Formula  Theory  Remark  Gate insulator density ρ_ins [g/cm^3]  Optical permittivity of the dielectric
a-Zr0.8La0.2O1.9/GaN interface  DFT-r2SCAN  a learned potential made the glass  5.464  4.407
a-Zr0.7Mg0.3O1.7/4H-SiC interface  DFT-r2SCAN  a learned potential made the glass  4.769  4.091
a-Zr0.7Sc0.3O1.85/4H-SiC interface  DFT-r2SCAN  a learned potential made the glass  4.909  4.444
a-Ge0.9Mg0.1O1.9/GaN interface  DFT-r2SCAN  a learned potential made the glass  3.625  2.643
a-La0.5Ta0.5O1.22N0.52/3C-SiC interface  DFT-r2SCAN  a learned potential made the glass; this method failed its lab check  7.178  4.881